Within rVV10, HfMn$_2$S$_6$ (P$\bar{3}$m1) is found to have a conventional cell volume of 176.8 Å³ and a number of atoms in the cell of 9.

TaNbC$_2$ (R$\bar{3}$m) was studied in DFT (PBEsol), where its conventional cell volume (hexagonal axes) equals 263.2 Å³, its number of formula units Z equals 6 and its volume per atom equals 10.97 Å³.